DFT results

CaMgHf₂O₆ [No. 26] by r²SCAN => cell volume V (Z = 2) 239.6 Å³, volume per atom 11.98 Å³
Cd₂SbCl [No. 166] by AM05 => cell volume V (hexagonal axes, Z = 3) 314.6 Å³
GaO [No. 160] by PBE => cell volume V (hexagonal axes) 85.97 Å³, number of atoms in the cell 6, volume per atom 14.33 Å³
Zr₅Cd₄SnB₈ [No. 156] by r²SCAN => cell volume V (18 atoms) 256.7 Å³
TaVCo2 [P4/mmm] by PET-OMat-S (machine-learned potential) => cell volume V 52.30 Å³, number of atoms in the cell 4, volume per atom 13.07 Å³
Cs2RbKClF3 [Pm] by PBEsol+D3(BJ) => cell volume V (8 atoms) 205.1 Å³, volume per atom 25.64 Å³
Ni3V2S6 [C2/m] by r²SCAN => cell volume V (22 atoms) 341.7 Å³, volume per atom 15.53 Å³
CoNiSi₄ [No. 141] by PBE => cell volume V (Z = 4) 311.4 Å³, volume per atom 12.98 Å³
CsLaLuF7 [Amm2] by SevenNet-0 (machine-learned potential) => cell volume V (Z = 2) 384.8 Å³, volume per atom 19.24 Å³
LaYO₂(O₂) [No. 8] by r²SCAN => cell volume V (Z = 2) 169.7 Å³
Cs₃Sb [No. 194] by r²SCAN => cell volume V 417.4 Å³, number of formula units Z 2
Li₂ZrV₂O₅ [No. 12] by r²SCAN => cell volume V 192.0 Å³, number of formula units Z 2
WZrC₂ [No. 166] by PET-OMat-S (machine-learned potential) => cell volume V (hexagonal axes, Z = 3) 138.6 Å³
Mg₂GeO₄ [No. 74] by rigid-ion Morse (force field) => cell volume V (Z = 8) 590.9 Å³
PbS [No. 160] by PBEsol => cell volume V (hexagonal axes) 929.5 Å³, number of atoms in the cell 30
NaCl-type NpSb by r²SCAN => cell volume V 256.8 Å³, number of formula units Z 4
Cd₃GaSb₃ [No. 33] by r²SCAN+rVV10 => cell volume V 816.8 Å³, number of formula units Z 4
SnV₂O₅ [No. 14] by r²SCAN+U+rVV10 => cell volume V (64 atoms) 689.9 Å³
SnO [No. 225] by PBE => cell volume V (Z = 4) 133.7 Å³
Co₃O₄ [No. 227] by PBE => cell volume V 530.3 Å³, number of formula units Z 8
ordered In₀.₅Ga₀.₅Sb₀.₅As₀.₅ [No. 25] by r²SCAN => cell volume V 344.2 Å³, number of atoms in the cell 12
MgCu₂Zn₆ [No. 12] by PBEsol => cell volume V (18 atoms) 247.2 Å³
MnFe₆Ge₆ [No. 191] by SevenNet-l3i5 (machine-learned potential) => cell volume V 175.8 Å³, number of formula units Z 1, volume per atom 13.52 Å³
CaMg₃O₄ [No. 65] by BEEF-vdW => cell volume V (Z = 2) 174.0 Å³